Calculated properties

Formula & Space group & System & Method & Computed band gap [eV] & expt. \\
\hline
K1 Sb1 & P2$_{1}$/c, no. 14 & after r2SCAN+rVV10 structural relaxation & PBEsol-1/2 & 0.8 & band gap 0.9 eV \\
Hf$_{0.143}$Pt$_{0.857}$Se$_{2}$ & P$\bar{3}$m1, no. 164 & random alloy & HSE & 0.7 & - \\
Cd2 Cl9 Cs3 Pu1 & P$\bar{3}$m1, no. 164 & - & HSE & 0.0 & - \\
ordered Hf$_{0.5}$Ti$_{2.5}$Ru$_{2}$ & P4/mmm, no. 123 & - & r²SCAN & 0.0 & - \\